formula & symmetry & functional & result \\
\hline
monoclinic WNbS$_2$Se$_2$ & Pm & rev-vdW-DF2 & volume of the conventional unit cell (Z = 2) 241.9 Å³ \\
rock-salt indium nitride & Fm$\bar{3}$m & HISS & volume of the conventional unit cell (Z = 4) 97.61 Å³ \\
monoclinic PtMg$_3$O$_5$ & C2/m & r²SCAN & volume of the conventional unit cell 384.5 Å³; number of atoms in the cell 36; volume per atom 10.68 Å³ \\
monoclinic VTi$_2$S$_4$ & C2/m & r²SCAN & volume of the conventional unit cell 238.8 Å³; number of atoms in the cell 14 \\
monoclinic AlNaSe$_2$S & Cm & rSCAN & volume of the conventional unit cell (10 atoms) 237.4 Å³ \\
rhombohedral ZnPdY$_2$O$_6$ & R$\bar{3}$ & PBEsol & volume of the conventional unit cell (hexagonal axes) 346.8 Å³; number of atoms in the cell 30 \\
monoclinic Ga$_3$Ca$_2$Si & Cm & PET-OMAD-S (machine-learned potential) & volume of the conventional unit cell 240.4 Å³; number of atoms in the cell 12; volume per atom 20.04 Å³ \\
LiSrAs & P63/mmc & r²SCAN & volume of the conventional unit cell (Z = 2) 142.6 Å³ \\
cubic CdAuSb & F$\bar{4}$3m & LDA & volume of the conventional unit cell (12 atoms) 272.9 Å³; volume per atom 22.74 Å³ \\
monoclinic Gd$_6$C$_3$Cl$_5$ & C2/m & r²SCAN & volume of the conventional unit cell (28 atoms) 619.9 Å³; volume per atom 22.14 Å³ \\
rock-salt gallium telluride & - & r²SCAN & volume of the conventional unit cell (8 atoms) 201.1 Å³ \\
tetragonal LaMg$_2$Si$_2$ & P4/mmm & PBEsol & volume of the conventional unit cell 105.6 Å³; number of formula units Z 1; volume per atom 21.12 Å³ \\